Calculated properties

| formula | space group | method | ⟨γ⟩_Wulff (MLIP-relaxed slabs, not DFT-relaxed) [J m-2] | fractional contribution of the dominant facet family to the Wulff surface area, using MLFF-relaxed rather than DFT-relaxed slabs [%] | Wulff shape flatness (MLIP-relaxed slabs, no DFT relaxation) | elongation of the equilibrium crystal shape from slabs relaxed with a machine-learned potential rather than DFT | Wulff particle sphericity Ψ (surface slabs relaxed by a machine-learning force field, not DFT) |
|---|---|---|---|---|---|---|---|
| B-type Y2O3 | - | a learned potential, on slabs that it relaxed and DFT didn't | 1.24 | 26 | 1.26 | 1.037 | 0.88 |
| Ba3Y2O6 | I4/mmm | a learned potential, on slabs that it relaxed and DFT didn't | 0.82 | 52 | 1 | 1.01 | 0.913 |
| Ba2SrLa5Ga12 | R-3m | a learned potential, on slabs that it relaxed and DFT didn't | 0.67 | 59 | 2.83 | 1 | 0.76 |